First-principles data

monoclinic C10H18N2O6Zn2 [P2_1/c, monoclinic] was studied in r²SCAN+rVV10, where its isochoric specific heat at 298 K equals 0.873 J/(g K). tetragonal CuPbSeF [P4/nmm, tetragonal] was studied in DFT-r2SCAN, where its bulk modulus equals 71 GPa. Within r²SCAN+U, LiCrO2 [Fd-3m] (temperature: 300, grain: 20) (remark: without scattering by spins) is found to have a lattice thermal conductivity in its best direction at 300 K by the Boltzmann equation in r2SCAN+U of 13.40 W/(m K), a mean lattice thermal conductivity with one isotope of each element at 300 K by the Boltzmann equation in r2SCAN+U of 13.53 W/(m K), a lattice thermal conductivity along a at 300 K by the Boltzmann equation in r2SCAN+U of 13.40 W/(m K), a lattice thermal conductivity along b at 300 K by the Boltzmann equation in r2SCAN+U of 13.40 W/(m K) and a lattice thermal conductivity along c at 300 K by the Boltzmann equation in r2SCAN+U of 13.40 W/(m K). triclinic C14H12MnN2O4S [P-1, triclinic] was studied in r²SCAN+rVV10, where its Curie Weiss temperature equals -62 K. rhombohedral FePt7N16 [R-3, rhombohedral] was studied in DFT-r2SCAN, where its density equals 12.36 g/cm³, its energy above competing phases equals 424 meV/atom and its cohesive energy equals 4.69 eV/atom. Within r²SCAN+D3(BJ), urea (CH4N2O) (at 3 GPa) is found to have a hole mass (harmonic mean over directions) of 4.349 m_e. Within DFT-r2SCAN, tetragonal Fe2PtPd [P4/mmm, tetragonal] (+2.4% biaxial strain in the (001) plane) is found to have a density of states within about 0.2 eV of the Fermi level of 0.682 states/eV per atom, a mean Fermi velocity of 4.184 10⁵ m/s, a spin polarisation near the Fermi level of -67.12 %, a largest spin moment on one atom of 3.327 μB, an energy relative to the unstrained cell of 13.61 meV/atom and a mean in-plane stress, positive in tension of 6.130 GPa. Within r²SCAN+rVV10 shifted to the HSE06 gap, monoclinic TlTaOBr2Cl2 [C2, monoclinic] is found to have a refractive index at long wavelengths of 2.20, an electronic permittivity of 4.83, a refractive index at 589 nm of 2.34, a birefringence at long wavelengths of 0.141, a birefringence at 589 nm of 0.221 and an onset of direct absorption at 1 per μm of 2.82 eV.